formula, symmetry, system, functional, Seebeck coefficient at 600 K (doping 1e+18 per cm³) [μV/K], Seebeck coefficient at 600 K (doping 1e+19 per cm³) [μV/K], Seebeck coefficient at 600 K (doping 1e+20 per cm³) [μV/K], Seebeck coefficient at 600 K (doping 1e+21 per cm³) [μV/K]
Li3N, P6/mmm, electron transport, HSE06+SOC, -560, -366, -194, -64